Computed values

InGa₂Sb₃ (Cmc2₁) | GGA-PBEsol | unit cell volume: 731.3 Å³ | number of formula units Z: 4
CsLi₂TeCl (I4mm) | PET-OMAD-S (machine-learned potential) | volume of the conventional unit cell (10 atoms): 284.6 Å³ | volume per atom: 28.46 Å³
ZnRuAs (P4/nmm) | DFT-LDA | unit cell volume: 91.96 Å³ | number of atoms in the cell: 6 | volume per atom: 15.33 Å³
Zn₅Hg₂Se₇ (R3m) | r²SCAN | unit-cell volume (hexagonal axes, Z = 3): 1032 Å³ | volume per atom: 24.56 Å³
RbCd₂Bi₂ (I4/mmm) | r²SCAN+rVV10 | unit cell volume: 327.7 Å³ | number of formula units Z: 2
hexagonal-diamond Ge | Tersoff (force field) | unit cell volume (4 atoms): 90.50 Å³ | volume per atom: 22.63 Å³
LaFe₃Pt₂ (P6/mmm) | r²SCAN | unit cell volume (Z = 1): 104.3 Å³ | volume per atom: 17.38 Å³
Co₂NiGe₆ (P3̄m1) | DFT-LDA | conventional cell volume (Z = 1): 128.9 Å³
GeSiTe₃ (P3̄1m) | r²SCAN+rVV10 | unit cell volume: 290.0 Å³ | number of formula units Z: 2 | volume per atom: 29.00 Å³
RhGeAs (P21/c) | r²SCAN+rVV10 | cell volume V (12 atoms): 200.9 Å³
PbZn2SSe2 (P-3m1) | r²SCAN+rVV10 | cell volume V (Z = 1): 124.2 Å³
LaAgZnGa₂ (F222) | GGA-PBEsol | unit cell volume (Z = 4): 394.3 Å³